Computed values

## InTiPd2 (space group P4/mmm)
DFT (r2SCAN) results
Re(ε) at 633 nm: 0.52
ε2 at 633 nm: 20

## Au6YCa2 (space group C2/m)
DFT (r2SCAN) results
Re(ε) at 633 nm: -4.3
ε2 at 633 nm: 15

## PdNi3O (space group Pm-3m)
DFT (r2SCAN) results
Re(ε) at 633 nm: 0.53
ε2 at 633 nm: 20

## Bi3Rh (space group Pnma)
r2SCAN+rVV10 results
Re(ε) at 633 nm: 2.2
ε2 at 633 nm: 26

## Pd2MgSc2 (space group Immm)
DFT (r2SCAN) results
Re(ε) at 633 nm: -4.2
ε2 at 633 nm: 12

## In4PtIrLa2 (space group Amm2)
DFT (r2SCAN) results
Re(ε) at 633 nm: 2.4
ε2 at 633 nm: 23

## Ba2Pt4Sn3As (space group P-4m2)
DFT (r2SCAN) results
Re(ε) at 633 nm: -8.6
ε2 at 633 nm: 13

## Bi4CuTe7 (space group P-3m1)
r2SCAN+rVV10 results
Re(ε) at 633 nm: 16
ε2 at 633 nm: 46

## MoMgSc (space group P4/nmm)
DFT (r2SCAN) results
Re(ε) at 633 nm: -5.0
ε2 at 633 nm: 23

## Au2AgPdCa4 (space group R-3m)
DFT (r2SCAN) results
Re(ε) at 633 nm: -9.0
ε2 at 633 nm: 11

## ZnIrNiY2 (space group Imm2)
DFT (r2SCAN) results
Re(ε) at 633 nm: 1.5
ε2 at 633 nm: 16

## PuS2 (plutonium disulfide) (space group P4/nmm)
DFT (r2SCAN) results
Re(ε) at 633 nm: -1.5
ε2 at 633 nm: 5.9

## Hf6N5 (space group C2/m)
DFT (r2SCAN) results
Re(ε) at 633 nm: -10
ε2 at 633 nm: 27

## SnAu3Sr2 (space group Pmm2)
DFT (r2SCAN) results
Re(ε) at 633 nm: -1.1
ε2 at 633 nm: 11

## Sn2PdRuMg2Li2 (space group P-4m2)
DFT (r2SCAN) results
Re(ε) at 633 nm: -4.4
ε2 at 633 nm: 7.7

## Y2NiPt3Ge4 (space group P-4m2)
DFT (r2SCAN) results
Re(ε) at 633 nm: -5.4
ε2 at 633 nm: 15

## AlPd12Y3 (space group P4/mmm)
DFT (r2SCAN) results
Re(ε) at 633 nm: 12
ε2 at 633 nm: 20

## SnZn3Pd4Sr2 (space group P-4m2)
DFT (r2SCAN) results
Re(ε) at 633 nm: -9.9
ε2 at 633 nm: 12

## Al9Fe2Ca (space group P6/mmm)
DFT (r2SCAN) results
Re(ε) at 633 nm: 17
ε2 at 633 nm: 35

## In3MgLa (space group I-4m2)
DFT (r2SCAN) results
Re(ε) at 633 nm: 1.3
ε2 at 633 nm: 26

## SnGa2AuBa (space group Imm2)
DFT (r2SCAN) results
Re(ε) at 633 nm: -1.4
ε2 at 633 nm: 17

## Zr2ScYN4 (space group Imma)
DFT (r2SCAN) results
Re(ε) at 633 nm: -4.1
ε2 at 633 nm: 0.98

## Sn4Y3Ca3 (space group Amm2)
DFT (r2SCAN) results
Re(ε) at 633 nm: 6.5
ε2 at 633 nm: 17

## Ag6PtPd2 (space group C2/m)
DFT (r2SCAN) results
Re(ε) at 633 nm: -6.8
ε2 at 633 nm: 15